1. Cu3Sn (space group P63/mmc), (11-20) surface, 5.5 Å film: DFT-HSE06 (remark: doubtful: it includes the strain energy of another functional's geometry) surface energy σ 1.01 J/m2